First-principles data

With r2SCAN, we obtain for Ca2AgSi3 in Fmmm, No. 69 an average Bader volume of Ca of 14.3 Å3, an average Bader volume of Ag of 25.9 Å3 and an average Bader volume of Si of 24.8 Å3.
With r2SCAN+rVV10, we obtain for K2MgHgI6 in P1, No. 1 an average Bader volume of K of 23.4 Å3, an average Bader volume of Mg of 7.2 Å3, an average Bader volume of Hg of 26.2 Å3 and an average Bader volume of I of 55.1 Å3.
Calculations on MnFe2Pt5 in Cmmm, No. 65 with r2SCAN yield an average Bader volume of Mn of 9.9 Å3, an average Bader volume of Fe of 9.9 Å3 and an average Bader volume of Pt of 17.3 Å3.
Calculations on CuSbF6 in P-31c, No. 163 with r2SCAN yield an average Bader volume of Cu of 11.2 Å3, an average Bader volume of Sb of 9.0 Å3 and an average Bader volume of F of 15.1 Å3.
With r2SCAN, we obtain for Y5Si2Sb in I4/mcm, No. 140 an average Bader volume of Y of 19.1 Å3, an average Bader volume of Si of 32.2 Å3 and an average Bader volume of Sb of 43.8 Å3.
With r2SCAN, we obtain for NaHfO(PO4) in C2/c, No. 15 an average Bader volume of Na of 8.8 Å3, an average Bader volume of Hf of 10.0 Å3, an average Bader volume of P of 2.8 Å3 and an average Bader volume of O of 15.9 Å3.
Calculations on PdS2O7 in P2_1/c, No. 14 with r2SCAN yield an average Bader volume of Pd of 14.7 Å3, an average Bader volume of S of 3.7 Å3 and an average Bader volume of O of 15.3 Å3.
Calculations on spinel-type HgAl2Se4 with r2SCAN yield an average Bader volume of Hg of 26.3 Å3, an average Bader volume of Al of 5.8 Å3 and an average Bader volume of Se of 30.9 Å3.
Calculations on Ni15PdZn4 in P4/mmm, No. 123 with r2SCAN yield an average Bader volume of Ni of 11.1 Å3, an average Bader volume of Pd of 14.4 Å3 and an average Bader volume of Zn of 10.5 Å3.
With r2SCAN, we obtain for La2CoIr in Amm2, No. 38 an average Bader volume of La of 23.7 Å3, an average Bader volume of Co of 21.2 Å3 and an average Bader volume of Ir of 28.4 Å3.
Calculations on La2Pt15Au2 in R-3m, No. 166 with r2SCAN yield an average Bader volume of La of 19.6 Å3, an average Bader volume of Pt of 17.4 Å3 and an average Bader volume of Au of 18.0 Å3.
Calculations on Sr4CuSn8 in Pmm2, No. 25 with r2SCAN yield an average Bader volume of Sr of 21.0 Å3, an average Bader volume of Cu of 18.9 Å3 and an average Bader volume of Sn of 37.1 Å3.
Calculations on Ca8Bi5Sb in I-4, No. 82 with r2SCAN+rVV10 yield an average Bader volume of Ca of 15.7 Å3, an average Bader volume of Bi of 52.2 Å3 and an average Bader volume of Sb of 50.9 Å3.
With r2SCAN, we obtain for Mn2Ni9Ir in P4/mmm, No. 123 an average Bader volume of Mn of 10.2 Å3, an average Bader volume of Ni of 11.2 Å3 and an average Bader volume of Ir of 16.0 Å3.
With r2SCAN+rVV10, we obtain for C12H8N2O9P2VZn2 in P-1, No. 2 an average Bader volume of O of 16.5 Å3.
With r2SCAN, we obtain for BaCu6Ge2 in P4/mmm, No. 123 an average Bader volume of Ba of 27.0 Å3, an average Bader volume of Cu of 13.3 Å3 and an average Bader volume of Ge of 23.4 Å3.
With r2SCAN, we obtain for Au7Zn in Fm-3m, No. 225 an average Bader volume of Au of 17.9 Å3 and an average Bader volume of Zn of 12.1 Å3.
Calculations on Rb3NaHg2H8 in P-3m1, No. 164 with r2SCAN yield an average Bader volume of Rb of 29.4 Å3, an average Bader volume of Na of 10.3 Å3, an average Bader volume of Hg of 30.5 Å3 and an average Bader volume of H of 13.1 Å3.
Calculations on La3AgN in Cmcm with r2SCAN+rVV10 yield an average Bader volume of La of 26.3 Å3, an average Bader volume of Ag of 34.6 Å3 and an average Bader volume of N of 15.3 Å3.
Calculations on MgRhBi in F-43m, No. 216 with r2SCAN yield an average Bader volume of Mg of 6.6 Å3, an average Bader volume of Rh of 27.2 Å3 and an average Bader volume of Bi of 30.4 Å3.
With r2SCAN, we obtain for Pd4PtCu in P2/m, No. 10 an average Bader volume of Pd of 14.8 Å3, an average Bader volume of Pt of 16.9 Å3 and an average Bader volume of Cu of 11.0 Å3.
With r2SCAN, we obtain for Ti4MnFe in P4/mmm an average Bader volume of Ti of 12.6 Å3, an average Bader volume of Mn of 19.0 Å3 and an average Bader volume of Fe of 19.2 Å3.
Calculations on Nb2RhPt6 in C2/m, No. 12 with r2SCAN yield an average Bader volume of Nb of 11.7 Å3, an average Bader volume of Rh of 14.4 Å3 and an average Bader volume of Pt of 16.9 Å3.
With r2SCAN, we obtain for Ag2SnF6 in P42/mnm an average Bader volume of Ag of 20.8 Å3, an average Bader volume of Sn of 9.4 Å3 and an average Bader volume of F of 15.8 Å3.